AlAs₂Ga₂N in I-4m2, tetragonal, at 10 gigapascals by SOGGA11 -> lowest optical-branch frequency at the BZ center (negative for an imaginary mode) 22.98 cm⁻¹